interface between largely disordered RhZr and hafnium oxide
functional: r2SCAN
remark: a learned potential made the glass
metal work function after separation from the dielectric: 3.482 eV
rigid work of separation: 3.731 J/m^2